Computed values

Formula & Symmetry & Theory & Result \\
\hline
Ti$_2$NbBi & Ama2, #40 & r2SCAN meta-GGA & unit-cell volume 301.9 Å³; number of atoms in the cell 16 \\
Cu2InAlO4 & P-3m1 & SevenNet-0 (machine-learned potential) & unit-cell volume (8 atoms) 97.25 Å³ \\
LiMo$_2$N$_3$ & P6$_3$/mmc, #194 & r2SCAN meta-GGA & unit-cell volume 115.0 Å³; number of atoms in the cell 12; volume per atom 9.580 Å³ \\
WZ AlAs & - & HSEsol & unit-cell volume 90.20 Å³; number of atoms in the cell 4 \\
CsPd$_{14}$AgBS$_2$ & P1, #1 & r2SCAN meta-GGA & unit-cell volume (19 atoms) 343.7 Å³ \\
Ta2Nb2Mn & Fmmm & PET-OMat-S (machine-learned potential) & unit-cell volume (20 atoms) 333.9 Å³; volume per atom 16.70 Å³ \\
MnCoFe6Pt2Ni6 & Cm & r2SCAN meta-GGA & unit-cell volume 385.6 Å³; number of atoms in the cell 32; volume per atom 12.05 Å³ \\
Li & Im-3m, #229 & BLYP & unit-cell volume (2 atoms) 40.26 Å³ \\
ZrF$_4$ & Ccce, #68 & PBE+D3(BJ) & unit-cell volume (20 atoms) 249.6 Å³ \\
InAl4P4Sb & R3m & DFT (PBEsol) & unit-cell volume (hexagonal axes) 689.0 Å³; number of formula units Z 3 \\
VMoPt$_{14}$ & Imm2, #44 & DFT (PBEsol) & unit-cell volume (Z = 2) 477.5 Å³ \\
Ti$_4$GaC$_2$O & P-6m2, #187 & r2SCAN meta-GGA & unit-cell volume 94.00 Å³; number of formula units Z 1 \\
B4 MgSe & - & r2SCAN meta-GGA & unit-cell volume 105.2 Å³; number of formula units Z 2; volume per atom 26.30 Å³ \\
Cu3GaF8 & C2 & r2SCAN meta-GGA & unit-cell volume (24 atoms) 308.9 Å³ \\
B2 RuAl & Pm-3m & DFT-LDA & unit-cell volume 25.86 Å³; number of formula units Z 1 \\
La$_3$Rh$_4$Ge$_4$ & Immm, #71 & BEEF-vdW & unit-cell volume 462.8 Å³; number of atoms in the cell 22 \\